DFT results

optB86b-vdW gives Sc3Rh3Fe2CoCd3 in Imm2 (remark: doubtful: it includes the strain energy of another functional's geometry) a formation energy referenced to the F-43m phases of ScRhFeCd and ScRhCoCd of -6.130 meV atom⁻¹.